1. Bi3Mn2O7 (bismuth manganese oxide) (P2_1): r²SCAN+U Ps 61.2 μC/cm2, ferroelectric switching barrier (upper bound) 64.9 meV/atom
2. Zn2InTaN4 (zinc indium tantalum nitride) (Pmn2_1): r2SCAN Ps 120 μC/cm2, ferroelectric switching barrier (upper bound) 142 meV/atom, upper bound to the double-well depth of the polar distortion 142 meV/atom, upper bound on the theoretical polarization switching field 29.0 MV/cm, total-energy difference E(nonpolar reference) − E(polar) 142 meV/atom
3. Ba7SrTi8O24 (barium strontium titanium oxide) (I4mm): r2SCAN Ps 38.8 μC/cm2, ferroelectric switching barrier (upper bound) 5.3 meV/atom, upper bound to the double-well depth of the polar distortion 5.3 meV/atom, upper bound on the theoretical polarization switching field 2.7 MV/cm, total-energy difference E(nonpolar reference) − E(polar) 5.3 meV/atom
4. NH4BePO4 (Pna2_1): r2SCAN Ps 3.6 μC/cm2, ferroelectric switching barrier (upper bound) 15.2 meV/atom, upper bound to the double-well depth of the polar distortion 15.2 meV/atom, upper bound on the theoretical polarization switching field 126 MV/cm, total-energy difference E(nonpolar reference) − E(polar) 15.2 meV/atom
5. Pb4Zr3TiO12 (lead zirconium titanium oxide) (I4mm): r2SCAN Ps 81.1 μC/cm2, ferroelectric switching barrier (upper bound) 44.5 meV/atom, upper bound to the double-well depth of the polar distortion 44.5 meV/atom, upper bound on the theoretical polarization switching field 9.6 MV/cm, total-energy difference E(nonpolar reference) − E(polar) 44.5 meV/atom